r2SCAN+rVV10 gives CsZnCmS3 (Cmcm) a nearest-neighbour bond length d(Zn–S) of 2.30 angstrom, a shortest Cm–S bond length of 2.79 angstrom and a nearest-neighbour bond length d(Cs–S) of 3.51 angstrom.

DFT (r2SCAN) gives ScHfZr4 (Immm) a Zr–Zr nearest-neighbor distance of 2.88 angstrom and a nearest-neighbour bond length d(Sc–Hf) of 3.15 angstrom.

r2SCAN+U predicts that V4O5F7 (P1) has a nearest-neighbour bond length d(V–O) of 1.63 angstrom and a nearest-neighbour bond length d(V–F) of 1.91 angstrom.

DFT (r2SCAN) predicts that Y4PS3 (I4/mmm) has a nearest-neighbour bond length d(Y–P) of 2.72 angstrom and a nearest-neighbour bond length d(Y–S) of 2.78 angstrom.

r2SCAN+rVV10 gives Ag2TeSe2S (Cc) a nearest-neighbour bond length d(Te–S) of 2.39 angstrom, a nearest-neighbour bond length d(Ag–S) of 2.48 angstrom and a nearest-neighbour bond length d(Te–Se) of 2.57 angstrom.

DFT (r2SCAN) gives langbeinite-type Tl2Cd2(SO4)3 a nearest-neighbour bond length d(S–O) of 1.47 angstrom, a nearest-neighbour bond length d(Cd–O) of 2.25 angstrom and a nearest-neighbour bond length d(Tl–O) of 2.92 angstrom.

r2SCAN+U predicts that K4LiPu3O12 (P1) has a nearest-neighbour bond length d(Pu–O) of 1.84 angstrom, a nearest-neighbour bond length d(Li–O) of 2.01 angstrom and a nearest-neighbour bond length d(K–O) of 2.79 angstrom.

DFT (r2SCAN) gives Ir4Zn3Si (I4/mmm) a nearest-neighbour bond length d(Ir–Si) of 2.55 angstrom and a nearest-neighbour bond length d(Ir–Zn) of 2.55 angstrom.

DFT (r2SCAN) predicts that Sc3Ru2PtGa3 (P-62m) has a nearest-neighbour bond length d(Ru–Ga) of 2.60 angstrom, a nearest-neighbour bond length d(Pt–Ga) of 2.61 angstrom and a nearest-neighbour bond length d(Sc–Ru) of 2.78 angstrom.

DFT (r2SCAN) predicts that CrMn2GeC (I4/mcm) has a nearest-neighbour bond length d(Mn–C) of 1.95 angstrom, a nearest-neighbour bond length d(Cr–C) of 2.09 angstrom and a nearest-neighbour bond length d(Mn–Ge) of 2.50 angstrom.

DFT (r2SCAN) predicts that MoFePt6 (P4/mmm) has a nearest-neighbour bond length d(Mo–Pt) of 2.76 angstrom, a Pt–Pt nearest-neighbor distance of 2.76 angstrom and a nearest-neighbour bond length d(Fe–Pt) of 2.77 angstrom.

DFT (r2SCAN) gives Pt4Ag (Immm) a Pt–Pt nearest-neighbor distance of 2.76 angstrom and an Ag–Ag nearest-neighbor distance of 2.78 angstrom.

r2SCAN+rVV10 gives AlNS2Cl6 (P2_1/m) a nearest-neighbour bond length d(N–S) of 1.53 angstrom, a nearest-neighbour bond length d(S–Cl) of 2.02 angstrom and a nearest-neighbour bond length d(Al–Cl) of 2.13 angstrom.

DFT (r2SCAN) predicts that Ce2PH2Cl (P-3m1) has a nearest-neighbour bond length d(Ce–H) of 2.34 angstrom, a nearest-neighbour bond length d(Ce–P) of 2.94 angstrom and a nearest-neighbour bond length d(H–Cl) of 2.99 angstrom.

DFT (r2SCAN) gives Na4HoNp3N8 (C2/m) a nearest-neighbour bond length d(Np–N) of 2.10 angstrom, a nearest-neighbour bond length d(Ho–N) of 2.34 angstrom and a nearest-neighbour bond length d(Na–N) of 2.53 angstrom.

DFT (r2SCAN) predicts that Cs2YPuO6 (Fm-3m) has a nearest-neighbour bond length d(Pu–O) of 2.03 angstrom, a nearest-neighbour bond length d(Y–O) of 2.33 angstrom and a nearest-neighbour bond length d(Cs–O) of 3.09 angstrom.

DFT (r2SCAN) predicts that Cr2Co5Ir (Amm2) has a Co–Co nearest-neighbor distance of 2.47 angstrom, a nearest-neighbour bond length d(Co–Ir) of 2.51 angstrom and a nearest-neighbour bond length d(Cr–Co) of 2.51 angstrom.

DFT (r2SCAN) gives RbKReF6 (P-31c) a nearest-neighbour bond length d(Re–F) of 1.96 angstrom, a nearest-neighbour bond length d(K–F) of 2.69 angstrom and a nearest-neighbour bond length d(Rb–F) of 2.81 angstrom.

DFT (r2SCAN) gives Ti2Ni2RhIrGa2 (P-4m2) a nearest-neighbour bond length d(Ni–Ga) of 2.59 angstrom, a nearest-neighbour bond length d(Rh–Ga) of 2.59 angstrom, a nearest-neighbour bond length d(Ti–Ir) of 2.60 angstrom and a nearest-neighbour bond length d(Ti–Ni) of 2.60 angstrom.

DFT (r2SCAN) gives Sr3Y(BO3)3 (R-3) a nearest-neighbour bond length d(B–O) of 1.36 angstrom, a nearest-neighbour bond length d(Y–O) of 2.22 angstrom and a nearest-neighbour bond length d(Sr–O) of 2.47 angstrom.

DFT (r2SCAN) gives Ni2Zn5 (P4/mbm) a nearest-neighbour bond length d(Ni–Zn) of 2.52 angstrom and a Zn–Zn nearest-neighbor distance of 2.54 angstrom.

DFT (r2SCAN) gives Ba8PdAu2N (Cmmm) a nearest-neighbour bond length d(Ba–N) of 2.79 angstrom, a nearest-neighbour bond length d(Ba–Pd) of 3.17 angstrom and a nearest-neighbour bond length d(Ba–Au) of 3.26 angstrom.

DFT (r2SCAN) predicts that NbRuRhGa (F-43m) has a nearest-neighbour bond length d(Nb–Rh) of 2.68 angstrom, a nearest-neighbour bond length d(Nb–Ru) of 2.68 angstrom and a nearest-neighbour bond length d(Ru–Ga) of 2.68 angstrom.

r2SCAN+U gives C2/c FeSiO3 clinopyroxene a nearest-neighbour bond length d(Si–O) of 1.61 angstrom and a nearest-neighbour bond length d(Fe–O) of 1.98 angstrom.